According to GGA-PBE, Gd6CoTe2 (P-62m, hexagonal) has a unit cell volume (Z = 1) of 246.5 Å³.